| Formula | Symmetry | Case | Theory | Remark | Result | lab value |
|---|---|---|---|---|---|---|
| Mg2AsN3 | Cmc2_1 | Si-for-As substitution, at the chemical potentials of the host's decomposition phases | r2SCAN with HSE06 band edges | further charges may be stable | formation energy at the VBM for charge state +1 1.93 eV; formation energy at the VBM for charge state 0 1.33 eV; formation energy at the VBM for charge state -1 2.53 eV | - |
| Rb3InP2 | P-1 | - | r2SCAN+rVV10 | - | atomic volume 34.3 Å³ per atom | - |
| Y4In5Ga2 | P2/m | - | r²SCAN | - | λ at the reflectance dip 500 nm; reflectance at the dip minimum 52 % | - |
| SiGe | C2 | (100) surface, 3.5 Å film, hydrogen-capped | r²SCAN | - | surface ionization energy 6.13 eV | - |
| TaPt2SSe5 | P3m1 | (0001) biaxial strain, ε = -1.6% | r2SCAN+D3(BJ) | - | a 3.556 angstrom; lattice parameter c 17.45 angstrom; mass per unit volume 8.672 g cm⁻³; ⟨d_NN⟩ 2.502 angstrom; shortest Se–neighbor distance in the first coordination shell 2.473 angstrom; largest Se–ligand distance in the first coordination shell 2.605 angstrom | - |
| R-3 Y6WO12(01-12)/Fd-3m Si(110), coincidence cell 2 | - | - | r2SCAN+rVV10 with HSE06 band edges | - | valence band offset (film relative to the substrate) -2.45 eV; conduction band offset (film relative to the substrate) 0.850 eV | - |
| CsPb2F5 | I4/mmm | uniaxial [100] strain of +0.8% | WC | - | theoretical energy band gap 3.55 eV | - |
| (101)-oriented Li7Ag32AuF40 surface | P2 | - | r²SCAN | - | surface formation energy 0.47 J/m^2 | - |
| Tutton salt K2Co(SO4)2·6H2O | - | - | r2SCAN+U shifted to the HSE06 gap | - | n(0) 1.51; ε_inf 2.28; index of refraction n for 589 nm light 1.52; long-wavelength Δn 0.013; double refraction for 589 nm light 0.013; Abbe number 80 | refractive index = 1.4865 (monoclinic, single crystal, at 589 nm, middle principal value), size of the birefringence = 0.0197 (monoclinic Tutton's salt, single crystal, at 589 nm) |
| Fe6CoPt | P4/mmm | - | r²SCAN | - | bulk modulus 199 GPa | - |
| K3InP2 | Ibam | - | r2SCAN+rVV10 | - | elastic shear modulus 11.4 GPa; elastic modulus 28.9 GPa; Poisson coefficient 0.27; mass per unit volume 2.64 g cm⁻³; K 20.3 GPa; universal anisotropy index (5G_V/G_R + K_V/K_R − 6) 0.47 | density = 2.58 g/cm³ (orthorhombic, X-ray density) |
| Ca3LaAs3 | P2_13 | - | r2SCAN + spin-orbit coupling | - | SO split-off energy 0.23 eV; valence-band spin-splitting energy 0.00 meV; spin-splitting energy ΔE (CB) 0.00 meV | - |
| Ba3NiRu2O9 | P-3m1 | - | r2SCAN+U | - | effective mass of conduction electrons within the a–b plane 3.0 mₑ | - |
| L12 AgAu3 | Pm-3m | - | r²SCAN | - | interband ε_2 at 0.5 eV 51; interband ε_2 at 0.75 eV 13; interband ε_2 at 1 eV 5.2; interband ε_2 at 1.25 eV 2.8; interband ε_2 at 1.5 eV 1.9; interband ε_2 at 2 eV 1.0 | - |
| NaBaVF6 | P312 | - | r2SCAN+U | - | ratio of bulk to shear moduli (K/G) 2.78; longitudinal sound velocity 4.58 km s⁻¹; shear-wave speed c_s 2.26 km s⁻¹; average sound velocity 2.53 km s⁻¹; Debye temperature T_D 297 K; amorphous limit of the lattice thermal conductivity 0.78 W m⁻¹ K⁻¹ | - |
| TaS5 | P21/m | - | r2SCAN+D4 | - | bulk modulus 31 GPa | - |